Calculated properties

Calculations on K₂U₃TaO₁₂ (space group C2/m) with r²SCAN+U shifted to the HSE06 gap yield a refractive index at 589 nm nearly parallel to a* of 1.99, a b-axis refractive index at 589 nm of 2.00 and a principal refractive index at 589 nm (axis inclined 6° to c) of 2.00.

With DFT (r2SCAN), we obtain for the IrNiSi₄(11-20) surface (space group R-3m) (t_film = 7.8 Å) a D(E) averaged from about 0.2 eV below to about 0.2 eV above EF of 0.366 states/eV per atom.

In experiments on PdAl (phase not stated), the formation enthalpy is -185 kJ/mol. Calculations on B2 PdAl (space group Pm-3m) with r²SCAN+rVV10 yield an E_f of -0.89 eV/atom.

With HSE06 with spin–orbit coupling, we obtain for K₂SiAs₂ (space group Ibam) an intrinsic Seebeck coefficient along the a axis at 900 K of -964 μV K⁻¹, an undoped b-axis Seebeck coefficient at 900 K of -401 μV K⁻¹ and an undoped thermopower at 900 K with ∇T along c of 34 μV K⁻¹.

With DFT (r2SCAN), we obtain for Ca₃CoC₄ (space group C2/m) a PDOS(EF) of calcium 3d orbitals per eV per atom of Ca of 0.15, a PDOS(EF) of cobalt 3d orbitals per eV per atom of Co of 0.16 and a PDOS(EF) of carbon 2p orbitals per eV per atom of C of 0.13.

Calculations on F at the O position (FO) in Na₂LuMoO₄(PO₄) (space group Ibca) (16f site at (0.04, 0.13, 0.77)) with hybrid DFT (HSE06) yield an ε(1+/0) − Ev of 3.95 eV and an Ec − ε(1+/0) of 1.77 eV.

Calculations on Ag₈Te (space group I4/mmm) with DFT (r2SCAN) yield a density of states at the Fermi level with spin-orbit coupling of 0.27 per eV per atom.

With r²SCAN shifted to the HSE06 gap with spin–orbit coupling, we obtain for Cs2NaBiCl6 (space group R-3) a static refractive index n(0) of 1.83, an optical permittivity ε_opt of 3.34, a real refractive index (589 nm) of 1.89, a Δn (long-wavelength limit) of 0.002, an optical birefringence at 589 nm of 0.002 and an Abbe's number of 18.

With DFT (r2SCAN), we obtain for Ga₃AlSbAs₃ (space group Pmm2) a lowest zone-centre optic mode frequency (negative when imaginary) of 60.25 cm-1.

With DFT (r2SCAN), we obtain for YSc₂Mg₈ (space group C2/m) an unscreened Drude plasma energy of 3.22 eV, a minimum unscreened plasma energy over polarizations of 2.95 eV, a lowest plasmon energy of 11.50 eV, a LSPR quality factor −ε′/ε″ (λ = 633 nm) of 0.57, a solar-weighted absorptance of an optically thick sample of 32 % and a fraction of daylight transmitted by a 10-nm-thick film of 26 %.

Calculations on Cu₂GaBS₄ (space group I-4) with perturbation theory (r²SCAN) yield an ε_inf specified in the AMSET settings of 7.5.

With DFT (PBEsol), we obtain for MoFePt₂ (space group P4/mmm) a D(E) averaged from about 0.4 eV below to about 0.4 eV above EF of 0.735 states/eV per atom, a near-EF spin polarization of -25.08 %, a highest spin moment of any atom of 2.904 μ_B, an atomic orbital magnetic moment (most magnetic element) of 0.074 μ_B, a G_Hill of 139.7 GPa and a Young's modulus E in the Hill approximation of 355.5 GPa.